## Ag$_{2}$CdGeTe$_{2}$Se$_{2}$ [No. 42]
r2SCAN+rVV10 results
remark: may be too low, without LO-TO splitting
max. phonon frequency: 254 1/cm

## PtCr$_{2}$O$_{6}$ [No. 58]
r2SCAN+U results
remark: may be too low, without LO-TO splitting
max. phonon frequency: 675 1/cm

## Ca2Ru2O7 [Fd-3m]
DFT-r2SCAN results
remark: may be too low, without LO-TO splitting
max. phonon frequency: 777 1/cm

## NiIn$_{2}$Se$_{4}$ [No. 1]
r2SCAN+rVV10 results
max. phonon frequency: 253 1/cm
highest LO phonon frequency at Γ: 253 1/cm
mean vibrational frequency: 142 1/cm
Debye temperature from the mean lattice vibrational frequency: 272 K
maximum phonon gap: 27 1/cm
E$_{ZPE}$: 26.4 meV atom⁻¹